| crystal | space group | method | result |
|---|---|---|---|
| LiSnAs | R-3m | BEEF-vdW | unit cell volume (hexagonal axes) 424.1 Å³; number of atoms in the cell 18; volume per atom 23.56 Å³ |
| Ag5CuSb2 | Pmm2, #25 | GGA-PBE | unit cell volume 153.1 Å³; number of atoms in the cell 8; volume per atom 19.14 Å³ |
| In2GaAl2N5 | R3m | MACE-MPA-0 (machine-learned potential) | unit cell volume (hexagonal axes) 383.3 Å³; number of formula units Z 3 |
| alpha-MoSi2 | - | vdW-DF-cx | unit cell volume 80.46 Å³; number of formula units Z 2; volume per atom 13.41 Å³ |
| padmaite (BiPdSe) | - | PET-MAD-S 1.6 (machine-learned potential) | unit cell volume 276.3 Å³; number of atoms in the cell 12 |
| O8Ti3W | C2/m, #12 | GGA-PBE | unit cell volume (Z = 2) 263.2 Å³; volume per atom 10.97 Å³ |
| Y2Sn3Te6 | C2/m | r2SCAN+rVV10 | unit cell volume 746.7 Å³; number of formula units Z 2 |
| NbSe8W3 | P-6m2, #187 | r2SCAN+D3(BJ) | unit cell volume (Z = 1) 250.6 Å³ |
| NaO3Ti2 | P-3m1, #164 | GGA-PBE | unit cell volume 63.20 Å³; number of formula units Z 1 |
| ThVO4 | I41/amd | r²SCAN | unit cell volume (24 atoms) 350.6 Å³ |
| FePSe | P2_1/c, #14 | HSE | unit cell volume 169.4 Å³; number of atoms in the cell 12 |
| Ni2GeSi | P21 | GGA-PBEsol | unit cell volume 95.41 Å³; number of formula units Z 2 |
| Ag2O3Sr2 | P-1, #2 | r²SCAN | unit cell volume (Z = 1) 129.6 Å³ |
| Se4SnZr | P-4m2, #115 | PET-OMAD-S (machine-learned potential) | unit cell volume 147.0 Å³; number of formula units Z 1 |
| C3Ti2W | P-3m1, #164 | r²SCAN | unit cell volume (Z = 1) 61.02 Å³ |
| HfZr2TiN4 | P4/mmm | GGA-PBE | unit cell volume 92.00 Å³; number of formula units Z 1 |